| Formula | Symmetry | Functional | Result |
|---|---|---|---|
| orthorhombic ordered Sn0.5Ge0.5O2 | Cmmm, #65 | PBEsol | volume of the unit cell 129.3 Å³; number of atoms in the cell 12; volume per atom 10.78 Å³ |
| orthorhombic K2AlICl4 | Pbcm, #57 | r²SCAN+rVV10 | volume of the unit cell (32 atoms) 1036 Å³ |
| GeSnSi2O8 | P2/m | optB86b-vdW | volume of the unit cell 112.5 Å³; number of formula units Z 1 |
| Ga2InN3 | P-3m1 | PBE | volume of the unit cell (6 atoms) 65.08 Å³ |
| h-GaTe | - | PBE+D3 | volume of the unit cell 249.0 Å³; number of formula units Z 4 |
| cubic Co3Pt | Pm-3m, #221 | PBEsol | volume of the unit cell (Z = 1) 46.99 Å³ |
| orthorhombic PtB | Fmmm, #69 | r2SCAN | volume of the unit cell (16 atoms) 219.3 Å³ |
| rhombohedral VCo3Ge3Si | R3, #146 | PBEsol | volume of the unit cell (hexagonal axes, 24 atoms) 294.1 Å³ |
| tetragonal Ti5Pt3 | P4/mmm, #123 | PBEsol | volume of the unit cell 124.0 Å³; number of formula units Z 1 |
| Tl2CuF4 | I4/mmm | r2SCAN | volume of the unit cell (Z = 2) 236.7 Å³; volume per atom 16.91 Å³ |
| tetragonal HfPdAg | I4mm, #107 | rMS-RPBEl | volume of the unit cell (6 atoms) 104.8 Å³ |
| PtAlPb | F-43m | r2SCAN | volume of the unit cell 254.0 Å³; number of atoms in the cell 12; volume per atom 21.17 Å³ |
| BeZn3TeS3 | R3m | PET-MAD-S 1.6 (machine-learned potential) | volume of the unit cell (hexagonal axes) 485.4 Å³; number of atoms in the cell 24 |
| monoclinic CsCrO3F | Cc, #9 | r2SCAN | volume of the unit cell 469.2 Å³; number of atoms in the cell 24 |
| tetragonal Sr4MgTe5 | I4/mmm, #139 | r²SCAN+rVV10 | volume of the unit cell (Z = 2) 702.0 Å³ |
| tetragonal CdSn3Se4 | P4/mmm, #123 | HSE03 | volume of the unit cell 210.4 Å³; number of formula units Z 1 |
| triclinic Mg2Pb2SbPAs2 | P1, #1 | r2SCAN | volume of the unit cell 480.4 Å³; number of atoms in the cell 16; volume per atom 30.03 Å³ |
| rhombohedral TaSi4C5 | R3m, #160 | GFN1-xTB (tight binding) | volume of the unit cell (hexagonal axes, 30 atoms) 353.3 Å³ |
| Sn8Ge7TaF48 | Fmmm | r²SCAN0 | volume of the unit cell 4687 Å³; number of atoms in the cell 256 |
| tetragonal CaMnGe | P4/nmm, #129 | r2SCAN | volume of the unit cell 128.2 Å³; number of formula units Z 2 |
| orthorhombic TiAgGa | Amm2, #38 | PBEsol | volume of the unit cell 95.80 Å³; number of atoms in the cell 6 |
| trigonal Ta2HfSi2C5 | P3m1, #156 | OFR2 | volume of the unit cell (Z = 1) 129.5 Å³; volume per atom 12.95 Å³ |
| orthorhombic ZrSO | Pnma, #62 | r²SCAN+D3(BJ) | volume of the unit cell (Z = 4) 195.7 Å³ |
| trigonal RbIrS2 | P-3m1, #164 | HSE06 | volume of the unit cell (Z = 1) 85.15 Å³ |
| triclinic Ni4Al5 | P-1, #2 | PBEsol | volume of the unit cell (Z = 1) 111.1 Å³; volume per atom 12.34 Å³ |
| MoIr2 | Cmcm | optB88-vdW | volume of the unit cell (Z = 4) 178.9 Å³; volume per atom 14.91 Å³ |
| tetragonal LaPtSi | I41md, #109 | PBEsol | volume of the unit cell 259.2 Å³; number of formula units Z 4; volume per atom 21.60 Å³ |
| rhombohedral Sc3S4 | R-3m, #166 | r²SCAN+rVV10 | volume of the unit cell (hexagonal axes, 21 atoms) 425.7 Å³ |
| orthorhombic Zr6ZnIn5 | Cmmm, #65 | r2SCAN | volume of the unit cell 512.6 Å³; number of atoms in the cell 24; volume per atom 21.36 Å³ |
| orthorhombic W3MoSi8 | Cmmm, #65 | r2SCAN | volume of the unit cell 322.1 Å³; number of formula units Z 2 |
| rhombohedral Pb5Cu2Se6 | R-3m, #166 | HSEsol | volume of the unit cell (hexagonal axes) 987.1 Å³; number of formula units Z 3; volume per atom 25.31 Å³ |
| Sn4GeTe5 | I4/mmm | r2SCAN | volume of the unit cell 624.6 Å³; number of atoms in the cell 20 |